According to DFT (LDA), CsRb3Cu2Sn2 in Pm has a unit cell volume (8 atoms) of 281.4 Å³. According to DFT-r2SCAN, LuCuCoP2 in I-4m2 has a cell volume V (10 atoms) of 136.9 Å³ and a volume per atom of 13.69 Å³. According to DFT-r2SCAN, CeRhCd in P-62m has a conventional cell volume (Z = 3) of 198.9 Å³. At the DFT-HSE06 level, alpha-Y2TiO5 shows a volume of the unit cell (Z = 4) of 426.2 Å³. At the DFT-r2SCAN level, L21 ZrCu2Al shows a unit cell volume (Z = 4) of 239.3 Å³ and a volume per atom of 14.96 Å³. At the DFT-r2SCAN level, ScFe4Be8 in I4/mmm shows a volume of the unit cell of 257.9 Å³ and a number of atoms in the cell of 26. According to DFT-r2SCAN, AgCNS in C2/c has a cell volume V of 570.2 Å³ and a number of formula units Z of 8. According to PET-OMat-S (machine-learned potential), In4AsSb3 in C2/m has a volume of the conventional unit cell of 440.5 Å³ and a number of formula units Z of 2. According to optB88-vdW, SrPdP in P63/mmc has a volume of the unit cell (6 atoms) of 133.4 Å³. According to DFT (LDA), Ag2SiTeSe2 in Cmc21 has a volume of the conventional unit cell of 597.3 Å³ and a number of formula units Z of 4. According to DFT-r2SCAN, WNbMo4 in P-3m1 has a volume of the unit cell (Z = 1) of 96.12 Å³. According to rVV10, LuSnSbTe4 in R3m has a unit-cell volume (hexagonal axes, 21 atoms) of 708.6 Å³. According to DFT-PBE, SrPbHfTiO6 in I-4 has a unit cell volume (20 atoms) of 264.3 Å³. At the PET-OMAD-S (machine-learned potential) level, Pd3Pt3Pb14 in R3m shows a unit-cell volume (hexagonal axes) of 1485 Å³ and a number of atoms in the cell of 60. According to MACE-MPA-0 (machine-learned potential), YMn6Sn5Ge in P-6m2 has a unit cell volume (13 atoms) of 232.0 Å³ and a volume per atom of 17.85 Å³. According to DFT-PBEsol, Ba2CeCrS6 in P4/mmm has a unit-cell volume of 249.2 Å³ and a number of formula units Z of 1. At the vdW-DF3-opt1 level, Co2AsPO8 in P-1 shows a cell volume of 119.9 Å³ and a number of formula units Z of 1. According to DFT-r2SCAN, Th2PbC in R-3m has a cell volume V (hexagonal axes, Z = 3) of 306.8 Å³ and a volume per atom of 25.57 Å³. At the MACE-MPA-0 (machine-learned potential) level, YLiOS in P3m1 shows a unit cell volume of 72.49 Å³, a number of formula units Z of 1 and a volume per atom of 18.12 Å³. At the DFT-r2SCAN level, Nb4GeC2P in P-6m2 shows a cell volume V of 112.1 Å³ and a number of atoms in the cell of 8. According to DFT-PBEsol, Sr4GaBi in C2/c has a unit cell volume (Z = 4) of 929.6 Å³ and a volume per atom of 38.73 Å³. At the CHGNet 0.3.0 (machine-learned potential) level, GeSi2O6 in C222 shows a unit cell volume of 268.2 Å³ and a number of formula units Z of 2. According to r2SCAN+rVV10, MgGa2Se4 in R-3m has a unit cell volume (hexagonal axes) of 504.3 Å³, a number of atoms in the cell of 21 and a volume per atom of 24.01 Å³. According to DFT-r2SCAN, half-Heusler NaCdAs has a unit-cell volume of 280.9 Å³ and a number of formula units Z of 4.